Crystal, Functional, "Superconducting temperature by isotropic Eliashberg theory, with spin-orbit coupling [K]"
cubic Laves phase LaPt₂, "isotropic Eliashberg theory in PBEsol, with spin-orbit coupling", 0.0